crystal & space group & functional & remark & result \\
\hline
L12 CrPd$_3$ & - & PET-OMat-S (machine-learned potential) & not the ground state & volume of the unit cell 59.24 Å³; number of formula units Z 1 \\
HgCd$_2$S$_2$Se & P3m1, no. 156 & RPBE & - & volume of the unit cell (Z = 1) 172.5 Å³ \\
Cr$_3$N$_2$ & R$\bar{3}$c, no. 167 & r²SCAN & - & volume of the unit cell (hexagonal axes, 30 atoms) 268.5 Å³ \\
Zr$_5$Sn$_2$C$_3$ & R$\bar{3}$m, no. 166 & r²SCAN & - & volume of the unit cell (hexagonal axes, Z = 3) 512.7 Å³ \\